With HSE06+D3, we obtain for HfTeSe4 [P2/m] an atomic volume of 25 Å³/atom. Calculations on Sr5Mg3 [P63/mcm] with DFT-r2SCAN yield an atomic volume of 44 Å³/atom. With DFT-r2SCAN, we obtain for the Zr-Fe-Ni-Pd compound ZrFeNi2Pd2 [Imm2] an atomic volume of 14 Å³/atom. With MACE-MPA-0 (machine-learned potential), we obtain for the Mn-Ga-Al compound MnGa2Al6 [P-62m] (-2% uniaxial strain along [0001]) an atomic volume of 15 Å³/atom.